Q: What does r²SCAN give for G-phase Ti6Co16Si7?
A: The ΔEf is -0.53 eV per atom.

Task: estimate the LDA result for orthorhombic Sn2Ge3 [Imm2] (remark: doubtful: it includes the strain energy of another functional's geometry).
Answer: ΔEf 0.05 eV per atom

Q: What does LDA give for cubic CoPdAs [F-43m]?
A: The ΔEf is -0.18 eV per atom.

Q: What does r²SCAN give for orthorhombic Sr2MnMoN4 [Pmmn]?
A: The ΔEf is -0.94 eV per atom.